Calculated properties

Calculations on rhombohedral Mg6PtAu (R-3m) with r2SCAN yield a reflectance (450 nm) of 73 %, a reflectance (550 nm) of 68 %, a reflectance (633 nm) of 55 % and a reflectance (650 nm) of 52 %.